DFT results

Cd4Te3Se (R3m); r2SCAN + SOC (remark: The undoped crystal's own electrons and holes change the coefficient by 10 μV/K or more up to 10¹⁹ per cm³ at 900 K, and the second set's often at heavier doping and lower temperature too. Those values hang on the gap, and on giving electrons and holes the same relaxation time. r2SCAN usually makes a gap too narrow. HSE06 gives these bands a gap of 0.91 eV); undoped conductivity over relaxation time (a, 300 K) 1.7e-05 ×10¹⁸ per Ω m s; undoped conductivity over relaxation time (a, 600 K) 0.011 ×10¹⁸ per Ω m s; undoped conductivity over relaxation time (a, 900 K) 0.12 ×10¹⁸ per Ω m s; undoped conductivity over relaxation time (c, 300 K) 1.3e-05 ×10¹⁸ per Ω m s; undoped conductivity over relaxation time (c, 600 K) 0.0087 ×10¹⁸ per Ω m s; undoped conductivity over relaxation time (c, 900 K) 0.096 ×10¹⁸ per Ω m s
(110)-oriented tetragonal CrO4Tb surface (I41/amd, #141), terminated by 2 O over TbCr, pattern: 2 of 2 that end so; DFT-r2SCAN; work function 4.97 eV
alpha-Bi2O3 (P21/c, #14), biaxially strained by +4.5% in the (001) plane; DFT-HSE06; calculated smallest direct gap 3.619 eV; vs observed: unstrained Bi2O3 (β, tetragonal, P-421c): band gap 2.58 eV
Li2MgHg3 (P4/mmm); DFT-r2SCAN; plasma frequency 7.97 eV; rms Fermi velocity 12.5 ×10⁵ m/s; resistivity times mean free path 10.0 ×10⁻¹⁶ Ω m²; lowest plasma frequency 7.59 eV; highest plasma frequency 8.15 eV; resistivity times mean free path along best axis 9.59 ×10⁻¹⁶ Ω m²